At the r2SCAN level, a (101)-oriented surface of BaBi$_2$Ta$_2$O$_9$ (I4/mmm, #139) (terminated by a half-occupied layer of O, with TaO, O and O beneath) shows an outer atoms move out from slab middle (O) of 0.21 Å.

According to r2SCAN, a (11$\bar{2}$)-oriented surface of Ba$_2$Ca(BO$_3$)$_2$ (C2/m, #12) (O-terminated, with O and Ba beneath) has an outer atoms move out from slab middle (O) of -0.70 Å.

At the r2SCAN level, the (010) surface of ZnMoO4 (P2/c) (ending in 2 O over Zn) shows an outer atoms move out from slab middle (O) of 0.03 Å.

According to r2SCAN+rVV10, the (001) surface of La3Y2ScTe6 (C2/m) (ending in half a plane of Sc over Te) has an outer atoms move out from slab middle (Sc) of -0.78 Å.

At the r2SCAN+U level, a (010)-oriented surface of NiMnSc$_2$O$_6$ (P2$_1$/c, #14) (O-terminated, with O and Sc beneath) shows an outer atoms move out from slab middle (O) of -0.20 Å.

According to r2SCAN, a (100)-oriented surface of cubic Ag1 Cu4 Ho1 (F-43m) (half a plane of Ag termination above 2 Cu) has an outer atoms move out from slab middle (Ag) of -0.25 Å.

According to r2SCAN, a (100)-oriented surface of GdAl (Cmcm, #63) (Gd-terminated, with 2 Al beneath) has an outer atoms move out from slab middle (Gd) of -0.05 Å.

According to r2SCAN+rVV10, a (101)-oriented surface of PdH$_2$S$_4$O$_{14}$ (P2$_1$/c, #14) (terminated by O (out of SO$_3$), with H, SO (out of SO$_3$), a half-occupied layer of O, a half-occupied layer of O, O, a half-occupied layer of O, 2 O (out of SO$_3$), S, H, Pd, S, SO$_2$ (out of SO$_3$) and 2 O beneath) has an outer atoms move out from slab middle (O) of -0.08 Å.

According to r2SCAN, the (103) surface of Sr3W2N6 (I4/mmm) (ending in Sr over 2 N) has an outer atoms move out from slab middle (Sr) of -0.16 Å.

According to r2SCAN+rVV10, a (100)-oriented surface of Ba$_3$Sn$_2$P$_4$ (P2$_1$/c, #14) (terminated by Ba (out of BaSn), with a half-occupied layer of P, a half-occupied layer of P, Sn, 2 Ba, Sn (out of BaSn) and P beneath) (remark: The ionisation energy lies outside the usual range, so it may be wrong) has an outer atoms move out from slab middle (Ba) of -0.50 Å.

According to r2SCAN, the (001) surface of TlH2PO4 (P21/c) (ending in O over H, O and Tl) has an outer atoms move out from slab middle (O) of 0.03 Å.

At the r2SCAN+rVV10 level, a (10$\bar{1}$2)-oriented surface of Sr$_3$Te$_2$Se (P$\bar{3}$m1, #164) (Sr$_3$Te$_2$Se-terminated, with Sr$_3$Te$_2$Se beneath) shows an outer atoms move out from slab middle (Te) of 0.12 Å and an outer atoms move out from slab middle (Se) of -0.10 Å.

According to r2SCAN, the (111) surface of Heusler Au2ZrIn (Fm-3m) (ending in half a plane of In over Au) has an outer atoms move out from slab middle (In) of -0.32 Å.

According to r2SCAN, a (110)-oriented surface of triclinic F11 H2 K1 Ti2 (P-1) (F (out of 3 F) termination above H, F, 2 F (out of 3 F) and K) has an outer atoms move out from slab middle (F) of 0.00 Å.

At the r2SCAN level, a (100)-oriented surface of Y$_4$CON$_2$ (I4/mmm, #139) (Y$_4$CON$_2$-terminated, with Y$_4$CON$_2$ beneath) shows an outer atoms move out from slab middle (N) of -0.10 Å, an outer atoms move out from slab middle (O) of -0.12 Å and an outer atoms move out from slab middle (C) of -0.08 Å.

At the r2SCAN+U level, a (10$\bar{1}$1)-oriented surface of ilmenite-type CoTiO$_3$ (O-terminated, with Co beneath) shows an outer atoms move out from slab middle (O) of -0.07 Å.

According to r2SCAN+rVV10, a (1110)-oriented surface of ordered Hg$_{0.4}$Cd$_{0.4}$Zn$_{0.2}$Te (I$\bar{4}$m2, #119) (Hg$_2$Cd$_2$ZnTe$_5$-terminated, with Hg$_2$Cd$_2$ZnTe$_5$ beneath) has an outer atoms move out from slab middle (Cd) of -0.59 Å, an outer atoms move out from slab middle (Hg) of -0.56 Å and an outer atoms move out from slab middle (Zn) of -0.68 Å.

At the r2SCAN+rVV10 level, the (0001) surface of BaCa2P2 (P-3m1) (ending in Ca over P) shows an outer atoms move out from slab middle (Ca) of 0.01 Å.

At the r2SCAN level, a (10$\bar{1}$1)-oriented surface of NiMn$_2$O$_6$ (P$\bar{3}$1m, #162) (O-terminated, with O and Mn beneath) shows an outer atoms move out from slab middle (O) of -0.01 Å.

At the r2SCAN level, the (10-14) surface of Ba6In5N (R-3c) (ending in Ba over Ba and 2 In) shows an outer atoms move out from slab middle (Ba) of -0.11 Å.

According to r2SCAN+rVV10, a (001)-oriented surface of ordered ZnSnAs$_{1.5}$P$_{0.5}$ (C2, #5) (terminated by a half-occupied layer of As, with Zn beneath) has an outer atoms move out from slab middle (As) of -0.16 Å.

According to r2SCAN, a (101)-oriented surface of La$_5$Tl$_3$ (I4/mcm, #140) (La-terminated, with Tl beneath) has an outer atoms move out from slab middle (La) of -0.43 Å.

At the r2SCAN level, the (101) surface of U3Si2C2 (I4/mmm) (ending in Si over C) shows an outer atoms move out from slab middle (Si) of -0.23 Å.

At the r2SCAN level, the (111) surface of MgSc2O4 (Fd-3m) (ending in half a plane of Sc over Mg) shows an outer atoms move out from slab middle (Sc) of -0.14 Å.